compound, space group, system, method, remark, result, measured
CsKI2O6, "Pm, monoclinic", "(001) biaxial strain, ε = +1.5%", MACE-MPA-0+D3(BJ) (machine-learned potential), -, E(ε) − E(0) 1.550 meV/atom; mean in-plane stress σ_∥ (positive = tensile) 0.825 GPa, -
Li2Ba7Cd2P12O40, P-1, -, LDA, doubtful: it includes the strain energy of another functional's geometry, ΔH_f -2.83 eV atom⁻¹, -
Cu(001) coating on Co-terminated CoSi(111), -, -, r2SCAN+rVV10, -, "separation work 3.12 J m-2; effective work of adhesion min(W_sep, 2γ_metal) 3.12 J m-2; θ_c 57 °; film–substrate separation 1.15 Å", -
Rb2ScSi4O10F, "I4/m, tetragonal", n-type conduction, HSE06 + spin-orbit coupling, -, maximum S²σ/τ at 300 K for abs(S) ≥ 100 μV/K 3.2 ×10¹⁰ W/(m K² s), -
Si5C3, "R3m, rhombohedral", "+2% strain along the [0001] axis, no transverse cell relaxation", MACE-MPA-0 (machine-learned potential), -, lowest Γ-point phonon frequency excluding acoustic modes (imaginary reported as negative) 93.36 cm^-1, -
amorphous Ta40Si39Hf21 oxide, -, -, r2SCAN with HSE06's shift, a learned potential made the glass, calculated E_Tauc 5.181 eV; n(633 nm) 1.815, -
Ba2PdScO6 (barium palladium scandium oxide), "Fm-3m, cubic", -, r²SCAN, -, T_C 166 K; mean-field estimate of the ordering temperature 204 K; Curie-Weiss temperature θ_CW 204 K; spin-wave bandwidth 136 meV, -
Ge, -, Li_i defect, HSE, -, (+/0) CTL above the VBM 0.77 eV; (+/0) CTL below the CBM 0.00 eV, "Ge (Fd-3m): defect level below the conduction band = 0.0093 eV (for Li, donor, interstitial, dilute limit), defect level below the conduction band = 0.0093 eV (for Li, donor, interstitial)"
Ba3Zn2In2Sn4, P-3m1, -, r²SCAN, -, absorption cross section per unit volume of a small sphere in water from 400 to 700 nm 13 μm²/μm³; absorption cross section per unit volume of a small sphere in water from 700 to 1350 nm 3.5 μm²/μm³, -
SrNbP (strontium niobium phosphide), "P4/nmm, tetragonal", -, r2SCAN+rVV10, -, absorptive part ε_2 of the interband dielectric function averaged from 800 to 2500 nm 15, -
Pd5InAl4, P4/mmm, -, r²SCAN, -, real permittivity ε′ at 633 nm -5.4; imaginary permittivity ε″ at 633 nm 2.2, -
non-crystalline 71.1SiO2–25.8BaO–3.1Al2O3 (mol%), -, -, r2SCAN with HSE06's shift, a learned potential made the glass, calculated E_Tauc 6.260 eV; n(633 nm) 1.569, -
Hf(10-11) [P63/mmc]/Pb2ZrTiO6(100) [I4mm] [perovskite (110)] stack, -, -, r2SCAN+rVV10 with HSE06 band edges, this method failed a lab check: a barrier's change between two metals on one substrate, p-type barrier height 2.94 eV, -
CsNiF3, R-3m, "(10-11) surface, ending in half a plane of CsF over Cs", r2SCAN+U, -, change in distance of the outermost F atoms from the slab midplane on relaxation -0.27 Å; change in distance of the outermost Cs atoms from the slab midplane on relaxation -0.11 Å, -
HgZn3S3Se, "R3m, rhombohedral", -, SOGGA, -, directionally averaged hole effective mass (harmonic mean) 0.275 m0, -
chalcopyrite CuGaSe2, -, -, PET-OMAD-S (machine-learned potential), -, c44 38.17 GPa; ν_H 0.320; longitudinal sound speed in the polycrystalline material 4.287 km s⁻¹; transverse elastic wave velocity in the polycrystal 2.204 km s⁻¹; θ_D from elastic constants 264.3 K, Debye temperature = 280 K (chalcopyrite)
non-crystalline 57SiO2–29GeO2–14CaO (mol%), -, -, r2SCAN+rVV10, a learned potential made the glass; this method failed its lab check; its conductivities tend to be low, Allen–Feldman thermal conductivity κ_AF at T = 100 K 0.417 W/(m·K); Allen–Feldman thermal conductivity κ_AF at T = 150 K 0.547 W/(m·K); Allen–Feldman thermal conductivity κ_AF at T = 200 K 0.629 W/(m·K); Allen–Feldman thermal conductivity κ_AF at T = 250 K 0.686 W/(m·K); Allen–Feldman thermal conductivity κ_AF at T = 400 K 0.784 W/(m·K); Allen–Feldman thermal conductivity κ_AF at T = 500 K 0.820 W/(m·K), -
Eu2VMoO6 (europium vanadium molybdenum oxide), "P-1, triclinic", -, r2SCAN+U, -, atomic volume 12.2 Å3/atom, -
C14H14CuN2O6, "P-1, triclinic", -, r2SCAN+rVV10, -, closest H–O contact distance 0.98 Å; closest H–C contact distance 1.08 Å; closest C–O contact distance 1.24 Å; closest N–C contact distance 1.34 Å; first-neighbor distance r(C–C) 1.39 Å; closest N–Cu contact distance 1.98 Å, -
P212121 BaGeO3(001) on I4/mmm Bi2O2Te(112), -, -, r2SCAN+rVV10, -, ideal work of separation (W_sep) 0.70 J m-2; smallest cross-interface atomic separation 2.34 Å; interface dipole Δ -1.44 eV, -
β-Si3N4, -, C_Si-C_Si, HSE, C_Si–C_Si(-4) may not be converged; shallow levels aren't counted, lowest stable charge state -4 e, -
(110) intermetallic CaPtAl4 surface, "Cmcm, orthorhombic", t_film = 8.1 Å, r²SCAN, -, DOS near E_F (about ±0.2 eV) 0.415 states/eV per atom, -
C8H14O2N2, "P-1, triclinic", -, r2SCAN + spin-orbit coupling, -, spin splitting of the valence band 0.00 meV; valence-band spin-splitting strength α_v 0.00 eV Å; conduction-electron spin splitting 0.00 meV; conduction-band spin-splitting coefficient α 0.00 eV Å, -
Mg2ZnTe3 (magnesium zinc telluride), "Cc, monoclinic", temperature: 300, "Boltzmann equation in PET-MAD, on a structure that the potential relaxed and DFT didn't", -, "average phonon thermal conductivity at 300 K from Boltzmann transport with an ML potential 10.64 W/(m·K); lattice thermal conductivity along the most conductive direction at 300 K from the Boltzmann transport equation with a machine-learned potential 11.72 W/(m·K); phonon thermal conductivity κ_ph in the direction where it is lowest, from the Boltzmann equation with an ML potential at 300 K 9.10 W/(m·K); κ_L,max/κ_L,min at 300 K (MLIP, BTE) 1.29; orientation-averaged phonon thermal conductivity at 300 K excluding phonon-isotope scattering (BTE with MLIP force constants) 11.04 W/(m·K); average fractional linewidth Γ/ω at T = 300 K from the phonon BTE with an ML potential 0.90 %", -
Cu2ZnSnTe3Se, "Cm, monoclinic", -, HSE06 + spin-orbit coupling, -, "S (undoped, 300 K) -115 μV K⁻¹; S (undoped, 600 K) -86 μV K⁻¹; S (undoped, 900 K) -70 μV K⁻¹", -
ordered Hf0.25Zr0.75O2, "I-42m, tetragonal", -, r²SCAN, -, ordinary index of refraction n_o (E ⊥ c) 2.274; index of refraction for c-polarized light 2.148, -
Pu2O5 (plutonium oxide), "C2/c, monoclinic", -, r²SCAN, -, effective density of states in the valence band at 300 K 3e+19 cm⁻³; VB1–VB2 splitting in the spin channel of the VBM 0.54 eV; ΔE to VB top of opposite spin 1.61 eV, -
ordered Ba0.625Ca0.375, "P4/mmm, tetragonal", -, r²SCAN, -, closest Ba–Ca contact distance 4.15 Å, -
NbSeS, "P3m1, trigonal", 4/4 superlattice, rev-vdW-DF2, -, DOS near E_F (about ±0.4 eV) 0.534 states/eV per atom, -
ZrSiTe, P4/nmm, -, HSE, -, calculated E_g^SOC 0.00 eV, -
amorphous Y0.7Al0.3O0.91N0.39 on 4H-SiC, -, -, dielectric-dependent PBE0, a learned potential made the glass, calculated gate dielectric bandgap 4.06 eV, -
Nb5Al2C3, R-3m, -, r²SCAN, -, absorptive part ε_2 of the interband dielectric function averaged from 800 to 2500 nm 28, -